Calculated properties

| compound | space group | system | theory | result |
|---|---|---|---|---|
| RbLi(NO3)2 | R-3 | (0001) surface | DFT (r2SCAN) | surface formation energy 0.18 J/m² |
| Ru2P2S | P-3m1 | - | r2SCAN+rVV10 | mass density 6.53 g/cm3; decomposition energy (negative if stable) 360 meV atom⁻¹; cohesive energy per atom 5.08 eV/atom; total DOS at the Fermi energy 0.06 per eV per atom |
| Cs2Pa2PuTe6 | C2/m | - | r2SCAN+rVV10 | cell volume per atom 43.6 Å³ per atom |
| FePt5Cu2 | I4/mmm | - | DFT (r2SCAN) | size of the spin moment per iron atom with spin-orbit interaction included 3.54 Bohr magnetons; total spin moment M$_{spin}$ with spin–orbit coupling (SOC) 5.13 μB per formula unit |